Simulation summary

Task: estimate the DFT (PBEsol) result for Ca2ZrPbO6 [R3] (remark: doubtful).
Answer: directionally averaged hole effective mass (harmonic mean) 2.316 m₀

Q: What does LDA (VWN) give for Ca2BaTe3 [P-3m1]?
A: The directionally averaged hole effective mass (harmonic mean) is 0.347 m₀.

Task: estimate the TASK result for GaB2N2As [Fmm2].
Answer: directionally averaged hole effective mass (harmonic mean) 0.804 m₀

Task: estimate the r2SCAN+D3(BJ) result for Cd2Al2Te4Se [P-3m1].
Answer: directionally averaged hole effective mass (harmonic mean) 0.569 m₀